1. C3PbTi4 in R-3m: DFT (r2SCAN) formation enthalpy -0.83 eV atom⁻¹
2. LiBH4 in Pnma: vdW-DF3-opt2 formation enthalpy -0.35 eV atom⁻¹ [observed: formation enthalpy = -45.6 kcal/mol (298 K)]
3. SSc2Te2 in C2/m: r2SCAN+rVV10 formation enthalpy -1.67 eV atom⁻¹
4. CSi3Sn2 in Imm2: DFT (r2SCAN) formation enthalpy 0.50 eV atom⁻¹